| compound | symmetry | system | theory | remark | result |
|---|---|---|---|---|---|
| Er(OH)3 | P63/m | - | r2SCAN shifted to the HSE06 gap | - | n∞ 1.73; optical permittivity ε_opt 3.00; real refractive index (589 nm) 1.75; long-wavelength birefringence 0.019; birefringence at a wavelength of 589 nm 0.022; reciprocal dispersive power 63 |
| interface between W(110) and Li₃PO₄(110) | - | - | r2SCAN+rVV10 | this method failed a lab check: a work of adhesion's change between two substrates | W_sep 0.59 J/m^2; work of adhesion (lesser of the work of separation and twice the metal surface energy) 0.59 J/m^2; θc 148 deg |
| SrSn0.5Ti0.5O3/Sr0.5Pb0.5TiO3 on KTaO3(001) | - | - | a dielectric-dependent hybrid+SOC | this method failed a lab check: barrier for electrons | Ec(Sr₀.₅Pb₀.₅TiO₃) - Ec(SrSn₀.₅Ti₀.₅O₃) -1.313 eV |
| cubic Cr₃B₇O₁₃I boracite | - | at 600 K | r2SCAN+U | - | median heat-carrier MFP 17 nm; median vg (heat carriers) 3.1 km s⁻¹; median lifetime of the phonons responsible for heat conduction 5.7 ps |
| Zn₂Ni₁₁O₁₃ | No. 71 | - | r2SCAN+U | - | net spin moment 0.0 Bohr magnetons per atom |
| CoHfSiB metallic glass (atomic ratio Co:Hf:Si:B = 73:6:5:16) | - | - | r2SCAN | a learned potential made the glass | constant-volume specific heat (harmonic approximation, 100 K) 0.205 J/g·K; constant-volume specific heat (harmonic approximation, 150 K) 0.285 J/g·K; constant-volume specific heat (harmonic approximation, 200 K) 0.332 J/g·K; constant-volume specific heat (harmonic approximation, 250 K) 0.362 J/g·K; constant-volume specific heat (harmonic approximation, 300 K) 0.381 J/g·K; constant-volume specific heat (harmonic approximation, 400 K) 0.404 J/g·K |
| Mg6PdIn2 | P-62m | - | r2SCAN | - | Pd 4d partial density of states at the Fermi level per eV per Pd atom 0.099; In 5s partial density of states at the Fermi level per eV per In atom 0.068; In 5p partial density of states at the Fermi level per eV per In atom 0.73 |
| TaNbSb4 | Cm | - | r2SCAN | - | real dielectric function ε1(633 nm) 18; ε2 at 633 nm 20 |